{"formula": "HgRbSe", "sg": "Pmm2", "xc": "r2SCAN+rVV10", "me* along b [m_e]": 0.25, "me*[001] [m_e]": 0.95, "conduction-band effective mass along a [m_e]": 1.3}
{"formula": "TiRbIO6", "sg": "P312", "xc": "r²SCAN", "electron effective mass in the ab plane [m_e]": 0.68, "me*[001] [m_e]": 7.5}
{"formula": "HfMgN2", "sg": "R-3m", "xc": "r²SCAN", "electron effective mass in the ab plane [m_e]": 0.36, "me*[001] [m_e]": 0.41}
{"formula": "InCsSe2", "sg": "C2/c", "xc": "r2SCAN+rVV10", "me* at 4° from the ab-plane normal [m_e]": 0.33, "conduction-band effective mass normal to that direction [m_e]": 0.24}
{"formula": "VRbCs2OF5", "sg": "I4mm", "xc": "r2SCAN+U", "electron effective mass in the ab plane [m_e]": 9.2, "me*[001] [m_e]": 9.6}
{"formula": "MnFe3Cr2P6O24", "sg": "P1", "xc": "r2SCAN+U", "electron effective mass me* at 7° to [1−11] [m_e]": 6.8, "electron effective mass me* at 10° to [11−1] [m_e]": 7.2}
{"formula": "ordered K1.5Na0.5InBr3", "sg": "C2/m", "xc": "r2SCAN+rVV10", "effective electron mass at 2° to the a direction [m_e]": 0.46, "me* along b [m_e]": 0.47, "me* at 2° from the ab-plane normal [m_e]": 1.3}
{"formula": "BaTiAs2O8", "sg": "C2/m", "xc": "r²SCAN", "me* along b [m_e]": 0.90, "conduction-band effective mass along a [m_e]": 1.7}